First-principles data

r²SCAN+rVV10 run on Rb2LiHgBr5 (space group Cmc21) finished: calculated min. direct gap = 2.45 eV, calculated Eg (with SOC) = 2.36 eV
r2SCAN run on Zr4GeSi (space group #124) finished: volumetric mass density = 6.53 g/cc, E_hull (compound itself excluded from the hull) = 0 meV/atom, atomization energy per atom = 6.03 eV per atom, electronic DOS g(EF) = 0.46 per eV per atom
r2SCAN run on AlN, Ge(Al)–O(N) center finished: lowest calculated energy vs. the NN pair (charge +2, separation 3.08 Å) = -0.59 eV, lowest calculated energy vs. the NN pair (charge +2, separation 3.64 Å) = -0.66 eV, lowest calculated energy vs. the NN pair (charge +2, separation 4.37 Å) = -0.72 eV
r²SCAN+rVV10 with HSE06 band edges run on W(110) on ZrO2-ended BaZrO3(001) (cubic perovskite structure) finished: n-type barrier height = 1.02 eV
HSE06 run on RuNb7 (space group #229) finished: cell volume per atom = 17 Å3/atom
GFN1-xTB (tight binding) run on Ga4NP2As (space group #6) finished: wavenumber of the lowest-lying optical phonon at the Brillouin zone centre (negative if imaginary) = 59.98 1/cm
r2SCAN run on AgMn5Ge4 (space group #147) (remark: the magnetic order is undecided) finished: net magnetic moment μ = 1.5 μB/atom
r2SCAN run on AgRhMg4La2 (space group #38) finished: energy of the highest-frequency phonon mode = 33 meV
DD-RSH-CAM run on Nb2O5 (space group #1), Va(O) center, site 1a at 0.86 0.31 0.41 (remark: further charges may be stable) finished: transition level ε(2+/+) measured from the VBM = 2.84 eV, transition level ε(2+/+) measured down from the CBM = 1.18 eV
EV93 run on Cs2SnBrCl3I2 (space group Aem2) finished: direction-averaged hole mass mh (harmonic mean) = 1.079 mₑ
r²SCAN + spin-orbit coupling run on Cs3Sr2PaS6 (space group C2/m) finished: SOC-induced valence-band spin splitting = 0.00 meV, valence-band spin-splitting coefficient α = 0.00 eV Å, spin splitting ΔCB = 0.00 meV, conduction-band spin-splitting coefficient α = 0.00 eV Å
TM run on Co3MnHf2 (space group #194) (remark: not the ground state; doubtful: the result may owe much to the strain of another method's geometry) finished: maximum atom-resolved spin moment = 2.309 μB